[DFT-r2SCAN] MnPd4 in I4/m: photon-energy span of the hyperbolic band = 0.00 eV, CIELAB chroma = 2, lightness index L* = 83, a* (redness/greenness) = 1, yellowness (b*) = 1, smallest principal value of ħω_p = 3.14 eV
[DFT-r2SCAN] TaRhAl2 in P4/mmm (remark: metallic, and in good metals electrons carry most of the heat): bulk-to-shear modulus ratio = 1.87, longitudinal sound velocity = 5.82 km s⁻¹, speed of sound (transverse waves) = 3.25 km s⁻¹, average sound velocity = 3.62 km s⁻¹, Debye temperature θD = 439 K, minimal lattice thermal conductivity (k_min) = 1.1 W m⁻¹ K⁻¹
[DFT-r2SCAN] Ta8B11 in Imm2: volume-normalised absorption cross-section of a small spherical particle in water over 400–700 nm = 12 μm²/μm³, volume-normalised absorption cross-section of a small spherical particle in water over 700–1350 nm = 5.2 μm²/μm³
[DFT-r2SCAN] ScV2Ru5B2 in Cmmm, 99Ru Mössbauer spectrum: average isomer shift relative to Ru metal = -0.07 mm/s
[DFT-PBEsol] Ga3P2As in Pmn21: E_form = -0.37 eV per atom
[DFT-r2SCAN] Pt2HfGa in Fm-3m: 450 nm reflectance = 31 %, 550 nm reflectance = 44 %, 633 nm reflectance = 57 %, 650 nm reflectance = 62 %
[DFT-r2SCAN] crystalline HfZrN2–HfO2 interface (remark: a learned potential made the glass; this method failed its lab check): effective workfunction Φ_eff = 4.572 eV
[DFT-r2SCAN] Y5MgRh6 in Immm: wavelength of the reflectance dip = 440 nm, reflectance R(λ_dip) = 32 %
[r2SCAN+rVV10] C8H6N3NaO2 in C2/c: elastic constant C44 = 14.4 GPa, elastic constant C55 = 8.9 GPa, elastic constant C66 = 8.4 GPa, elastic constant C15 = -5.2 GPa, elastic constant C25 = 2.3 GPa, elastic constant C35 = -0.8 GPa
[DFT-r2SCAN] NbCo6Ga5 in Cmmm: average Nb Bader charge = 1.10 e, average Co Bader charge = -0.38 e, average Ga Bader charge = 0.23 e
[optPBE-vdW] C14H12Ag2F6N4S4 in P-1 (remark: doubtful: it includes the strain energy of another functional's geometry): E_form = -0.35 eV per atom
[HSE12] RhPoBr in C2/m, 2D form, 3 layers: surface ionization potential (IP) = 5.66 eV